Calculated properties

| crystal | symmetry | case | method | phonon thermal conductivity of the isotopically pure crystal [W m-1 K-1] | isochoric heat capacity per unit volume [MJ/(m³ K)] | heat-capacity-weighted phonon–phonon linewidth in per cent of frequency | cubic anharmonic force as a percentage of the harmonic force at classical thermal displacements |
|---|---|---|---|---|---|---|---|
| quadruple perovskite CaCu3Mn4O12 | Im-3, no. 204 | at T = 300 K | r2SCAN+U | 17 | 3.33 | 1.0 | 14 |